r2SCAN+rVV10 gives cubic InSb(110) grown on tetragonal BAsO4(100) a work of separation of 0.432 J/m², a shortest nearest-neighbour distance across the interface of 2.36 Å and an interface dipole barrier of -0.0601 eV. r2SCAN+U predicts that La3Fe2O10 (space group C2/m) has a bulk modulus of 124 GPa. DFT-r2SCAN predicts that Ag3ZnF6 (space group P2_1/c, monoclinic) has an elastic shear modulus of 15.0 GPa, an E of 42.1 GPa, a Poisson's ratio of 0.40, a density ρ of 6.16 g/cm3, a bulk modulus B of 71.0 GPa and an A^U of 1.5. DFT-r2SCAN gives IrGa3 (space group Cmcm, orthorhombic) an unscreened intraband plasma energy of 4.38 eV, an unscreened plasma energy (minimum over polarisation directions) of 3.37 eV, a lowest plasmon energy ħω_pl of 16.26 eV, a solar-weighted absorptance of an optically thick sample of 45 %, a daylight transmission at 10 nm thickness of 24 % and a width of the hyperbolic frequency range of 0.00 eV.